First-principles data

Calculations on Na3NiPd3O8 [C2/m] with r²SCAN+U yield an electron effective mass at 5° from [10−1] of 1.1 mₑ, an electron m* (∥ b) of 1.5 mₑ and an electron effective mass at 26° from the normal to the ab plane of 1.6 mₑ.